Simulation summary

Crystal, Space group, System, Method, Remark, Result
CrS6Tl2Zr2, C2/m, -, r2SCAN meta-GGA, -, hole mass (along b) 1.4 m_e; hole mass (at 6° from [101]) 2.5 m_e; hole mass (at 6° from [10−1]) 12 m_e
Ni3RuB2, C2/m, -, r2SCAN meta-GGA, -, mean Bader charge (Ni) 0.08 e; mean Bader charge (Ru) 0.10 e; mean Bader charge (B) -0.16 e
AlAu2Ca, Pnma, -, r2SCAN meta-GGA, -, unscreened plasma energy of free electrons 3.88 eV; least unscreened plasma energy over polarisations 2.89 eV; lowest plasmon 10.27 eV; plasmonic quality −ε1/ε2 at 633 nm 0.24; sunlight absorbed by an opaque piece 37 %; daylight through a 10 nm film 26 %
Cu2S2SiTe2Zn, Fmm2, "As atom occupying a Te lattice site, 1 out of 8", SevenNet-0 (machine-learned potential), -, substitution energy 0.23 eV
1T-IrTe2, -, -, r2SCAN meta-GGA, -, superconducting temperature at other mu star (0.10) 6.2 K; superconducting temperature at other mu star (0.16) 3.9 K
MoNa4O8Y3, R-3m, -, r2SCAN+U shifted to the HSE06 gap, -, refractive index at long wavelengths 1.93; electronic permittivity 3.73; refractive index at 589 nm 1.98; birefringence at long wavelengths 0.112; birefringence at 589 nm 0.126; Abbe number 26
double perovskite Ba2O6SbY, -, -, r2SCAN meta-GGA, -, calculated band gap 4.76 eV
La2Rh3Pt, R-3m, -, r2SCAN meta-GGA, "metallic, and in good metals electrons carry most of the heat", electronic thermal conductivity by Wiedemann Franz at 300 K 17 W/(m K); bulk over shear modulus 3.04; longitudinal sound speed 4.34 km/s; transverse sound speed 2.08 km/s; mean sound speed 2.34 km/s; Debye temperature 261 K; minimum lattice thermal conductivity 0.66 W/(m K)